At the r2SCAN meta-GGA level, perovskite SrOsO3 (Pnma) shows a total spin moment of 2.0 μB per formula unit.
At the HSE06 hybrid DFT level, La3Bi9O16(NO3)4 (Pmm2) shows a total magnetic moment of 0.00 μB/formula unit.
At the r2SCAN meta-GGA level, Sc4ZrO (C2/c) (remark: the magnetic order is undecided) shows a magnetic moment of 0.00 μB/formula unit.
According to r2SCAN meta-GGA, Zn7In5N8 (P3m1) has a net magnetic moment of 0.00 μB per formula unit.
At the r2SCAN meta-GGA level, inverse Heusler Mn2NiSn shows a total magnetization per formula unit of 0.31 Bohr magnetons.
According to r2SCAN meta-GGA, Ru2AlSi2 (P-3m1) has a total spin moment of 0.00 μB/formula unit.
At the r2SCAN+rVV10 level, cotunnite (PbCl2) (Pnma) shows a total spin moment of 0.00 μB per formula unit.
At the HSE06 hybrid DFT level, KNaGdTaO5 (P4/nmm) shows a total magnetic moment of 7.00 μB/formula unit.
At the HSE06+D3(BJ) level, Nb3VSe8 (P-6m2) (remark: another spin order may be lower) shows a magnetic moment per formula unit of 3.87 μB.
According to r2SCAN meta-GGA, Sc3RuSi3 (C2/m) has a net moment per formula unit of 0.00 μB.
At the r2SCAN+rVV10 level, Ba2P2S6 (barium hexathiohypodiphosphate) (P2_1/c) shows a total spin moment per formula unit of 0.00 μB.
According to r2SCAN meta-GGA, LaCeO2Te (I4mm) has a net moment per formula unit of 1.0 μB.
According to r2SCAN meta-GGA, FeI2 (P-3m1) (remark: not the ground state) has a total magnetization per formula unit of 4.00 Bohr magnetons.
According to rev-vdW-DF2, CrNi3Tl2Se4 (P-4m2) (remark: another spin order may be lower) has a magnetic moment per formula unit of 2.25 μB.
At the DFT (PBEsol) level, TaNiB (Pnma) shows a total spin moment per formula unit of 0.00 μB.
According to r2SCAN+D4, Bi2PtO4 (P-1) has a total magnetic moment per formula unit of 0.00 μB.